Calculated properties

CoCuSn4 [R-3m] | DFT (PBEsol) | elastic constant C33: 119.7 GPa | elastic constant C44: 39.12 GPa | ν_VRH: 0.336 | polycrystalline longitudinal sound velocity: 4.036 km s⁻¹ | speed of sound (shear waves, polycrystal): 2.007 km s⁻¹ | θD^el: 245.9 K
Ca2Cu17 [R-3m] | DFT (r2SCAN) | volume-specific absorption cross-section σ_abs/V of a small sphere in H₂O (400–700 nm): 23 μm²/μm³ | volume-specific absorption cross-section σ_abs/V of a small sphere in H₂O (700–1350 nm): 2.2 μm²/μm³
Li₃CuO₃ [P4₂/mnm, tetragonal], holes | r²SCAN+SOC (remark: The undoped crystal's own electrons and holes change the coefficient by 10 μV/K or more up to 10¹⁸ per cm³ at 900 K, and the second set's often at heavier doping and lower temperature too. Those values hang on the gap, and on giving electrons and holes the same relaxation time. r2SCAN usually makes a gap too narrow; The holes are so heavy that they may hop rather than move in bands, which the calculation assumes) | (S²σ/τ)_max at T = 300 K: 8.6 ×10¹⁰ W/(m K² s)
SrMg₂Rh [Cmcm, orthorhombic] | DFT (r2SCAN) | unscreened Drude ħω_p: 3.97 eV | lowest of the three principal unscreened plasma energies: 3.31 eV | lowest plasmon frequency: 7.11 eV | plasmonic FOM (−Re ε/Im ε) at 633 nm: 0.60 | solar absorptance of an opaque sample: 36 % | T_lum (film thickness 10 nm): 34 %
MgGa2SiN4 [I-42m], Mg on Ga's site | r²SCAN with HSE06 band edges (remark: further charges may be stable) | number of singly occupied orbitals in the 0 charge state: 1 | number of singly occupied orbitals in the -1 charge state: 0.00
neodymium orthoarsenate (NdAsO₄) [I4₁/a, tetragonal], holes | hybrid DFT (HSE06) | (S²σ/τ)_max at T = 300 K: 20 ×10¹⁰ W/(m K² s) | (S²σ/τ)_max at T = 600 K: 31 ×10¹⁰ W/(m K² s) | (S²σ/τ)_max at T = 900 K: 35 ×10¹⁰ W/(m K² s)
SrPuO₂Br [P2₁/m, monoclinic] | r²SCAN+U | formation enthalpy: -3.1 eV per atom
melt-quenched amorphous Si₀.₉₃Sr₀.₀₇O₁.₉₃ | r²SCAN+rVV10 (remark: a learned potential made the glass; the cells have voids; this method failed its lab check; its conductivities tend to be low) | harmonic (Allen-Feldman) thermal conductivity at 600 K: 1.04 W/(m·K)